CdxTi1−xS (x = 0.875) (P63mc, no. 186), substitutionally disordered alloy
functional: r2SCAN+rVV10
mean first-shell distance R for Cd–S pairs: 2.54 Å
mean first-shell distance R for Ti–S pairs: 2.46 Å

YTixV1−xO3 (x = 0.25) (Pnma, no. 62), substitutionally disordered alloy
functional: r2SCAN+U
mean first-shell distance R for Ti–O pairs: 1.97 Å
mean first-shell distance R for V–O pairs: 2.04 Å

SrxLa1−xAl4 (x = 0.75) (I4/mmm, no. 139), substitutionally disordered alloy
functional: DFT (r2SCAN)
mean first-shell distance R for Sr–Al pairs: 3.48 Å
mean first-shell distance R for La–Al pairs: 3.47 Å

LuNixCo1−xO3 (x = 0.75) (Pnma, no. 62), substitutionally disordered alloy
functional: r2SCAN+U
mean first-shell distance R for Ni–O pairs: 1.96 Å
mean first-shell distance R for Co–O pairs: 1.93 Å